[DFT-r2SCAN] LaNiO3 [Pbcm]: unit cell volume = 277.4 Å³, number of formula units Z = 4
[rVV10] Sb₃AsS₆ [Pmc2₁, No. 26]: volume of the conventional unit cell (Z = 2) = 495.5 Å³, volume per atom = 24.78 Å³
[PET-OMAD-S (machine-learned potential)] AuCuHgGeS₄ [I4̄, No. 82]: unit-cell volume = 331.9 Å³, number of formula units Z = 2
[DFT-HSE06] ordered Ga₀.₄Al₀.₆As₀.₆Sb₀.₄ [Imm2, No. 44]: conventional cell volume (20 atoms) = 507.1 Å³, volume per atom = 25.35 Å³
[r2SCAN+D3(BJ)] TlOCl (thallium oxychloride) [Pmmn, No. 59]: unit cell volume = 126.5 Å³, number of formula units Z = 2
[r2SCAN+rVV10] LaSbS₃ [Pnma, No. 62]: cell volume V = 503.8 Å³, number of atoms in the cell = 20
[DFT-r2SCAN] Pt-Co-Cu compound Pt₂CoCu₄ [C2/m, No. 12]: unit cell volume = 179.9 Å³, number of atoms in the cell = 14, volume per atom = 12.85 Å³
[HSE06+D3] Li₂GeO₃ (lithium metagermanate) [Cmc2₁, No. 36]: cell volume V = 244.1 Å³, number of atoms in the cell = 24, volume per atom = 10.17 Å³
[DFT-PBE] ordered Cd₀.₅Zn₀.₅S₀.₇₅Te₀.₂₅ [P3m1, No. 156]: unit-cell volume = 202.1 Å³, number of atoms in the cell = 8
[DFT-r2SCAN] CdSnAsP [I212121]: conventional cell volume (16 atoms) = 429.8 Å³
[DFT-HSE06] Mn2InC2 [Cmmm] (remark: not the ground state; doubtful): cell volume V (Z = 2) = 131.8 Å³
[PET-OMat-S (machine-learned potential)] ordered InP₀.₂₅As₀.₇₅ [Amm2, No. 38]: cell volume = 461.4 Å³, number of atoms in the cell = 16
[DFT-r2SCAN] Ta-Mo-W compound TaMo₇W [Imm2, No. 44]: volume of the conventional unit cell (Z = 2) = 287.0 Å³
[DFT-PBEsol] YScTa₂O₈ (yttrium scandium tantalum oxide) [Cm, No. 8]: conventional cell volume = 309.7 Å³, number of atoms in the cell = 24
[DFT-PBEsol] Sr₂ZrO₂Te₂ [I4/mmm, No. 139]: volume of the unit cell = 311.2 Å³, number of formula units Z = 2, volume per atom = 22.23 Å³
[DFT-r2SCAN] Mg-In compound MgIn₂ [C2/c, No. 15] (remark: doubtful): conventional cell volume (Z = 4) = 288.4 Å³
[DFT-PBEsol] CoIr₃Sb₄Se₄ [R3, No. 146]: unit-cell volume (hexagonal axes, 36 atoms) = 689.8 Å³, volume per atom = 19.16 Å³
[WC] LaNiSi₂ (lanthanum nickel silicide) [R3m, No. 160]: unit cell volume (hexagonal axes) = 220.7 Å³, number of atoms in the cell = 12
[DFT-r2SCAN] Sr-Zn-In compound SrZn₂In₂ [I4/mmm, No. 139]: unit cell volume = 235.6 Å³, number of formula units Z = 2, volume per atom = 23.56 Å³
[PBEsol+D3(BJ)] cubic cesium lead chloride: unit-cell volume (5 atoms) = 173.7 Å³, volume per atom = 34.74 Å³
[r2SCAN+rVV10] Y2Hf2N3 [R-3m]: unit cell volume (hexagonal axes, 21 atoms) = 311.2 Å³
[SevenNet-l3i5 (machine-learned potential)] ordered Sn₀.₇₅Si₀.₂₅ [I4̄2d, No. 122]: conventional cell volume = 404.9 Å³, number of atoms in the cell = 16
[PET-OMat-S (machine-learned potential)] CrN (chromium nitride) [Pnma, No. 62]: unit cell volume (8 atoms) = 65.77 Å³
[DFT-r2SCAN] CdZnSeTe [R3m, No. 160]: cell volume V (hexagonal axes) = 344.8 Å³, number of formula units Z = 3